formula	symmetry	method	result
Cu5Ga	Cmmm, orthorhombic	SevenNet-0 (machine-learned potential)	cell volume V 148.0 Å³; number of atoms in the cell 12
BeZn3SeTe3	Amm2, orthorhombic	AM05+U	cell volume V (16 atoms) 395.8 Å³; volume per atom 24.74 Å³
V8Mn15B6	Fm-3m, cubic	PBE	cell volume V 1223 Å³; number of atoms in the cell 116
YInSc2Al2N6	Cm	r2SCAN+SOC	cell volume V (24 atoms) 267.3 Å³
CoFePd3Ni3	P-4m2, tetragonal	SevenNet-l3i5 (machine-learned potential)	cell volume V (8 atoms) 102.7 Å³
CaCl2	Fm-3m	PBE	cell volume V (Z = 4) 307.5 Å³
In2Sn2O7	Fd-3m	PET-OMat-S (machine-learned potential)	cell volume V (Z = 8) 1119 Å³; volume per atom 12.71 Å³
IrAg2Zn8	Immm, orthorhombic	r2SCAN+D3(BJ)-ATM	cell volume V 323.8 Å³; number of atoms in the cell 22
PdPb2	I4/mcm	PBE	cell volume V 296.2 Å³; number of formula units Z 4
K4NiO4	C2/m, monoclinic	PBEsol	cell volume V 312.9 Å³; number of atoms in the cell 18; volume per atom 17.39 Å³
VOBr2 (vanadyl dibromide)	C2/c, monoclinic	r2SCAN+U+rVV10	cell volume V 756.5 Å³; number of formula units Z 8
Au3Ag2	I4/mmm	HSE06	cell volume V (Z = 2) 175.6 Å³; volume per atom 17.56 Å³